{"compound": "Ca2Ru7B8", "space_group": "P42/m", "method": "r2SCAN", "states at the Fermi level per eV per atom of its element (Ca 3d)": 0.13, "states at the Fermi level per eV per atom of its element (Ru 4d)": 0.49, "states at the Fermi level per eV per atom of its element (B 2p)": 0.093}
{"compound": "TiLuO3 perovskite", "system": "T/K = 300", "method": "r2SCAN+U", "frequency below which heat is carried (50%) [cm-1]": 57, "frequency below which heat is carried (90%) [cm-1]": 305}
{"compound": "CuSi2P3", "space_group": "Cc, #9", "system": "mobile electrons", "method": "HSE06+SOC", "highest power factor over relaxation time (300 K) [×10¹⁰ W/(m K² s)]": 14, "highest power factor over relaxation time (600 K) [×10¹⁰ W/(m K² s)]": 37, "highest power factor over relaxation time (900 K) [×10¹⁰ W/(m K² s)]": 64}
{"compound": "CoK2S2", "space_group": "Ibam, #72", "system": "T/K = 300", "method": "r2SCAN+rVV10", "median speed (heat carriers along the best direction) [km/s]": 1.7, "median lifetime (heat carriers along the best direction) [ps]": 4.9}